Compound; Space group; Theory; Conventional cell volume (Z = 4) [Å³]
silver barium nitride (Ag4BaN2); I41/amd; PET-MAD-S 1.6 (machine-learned potential); 531.0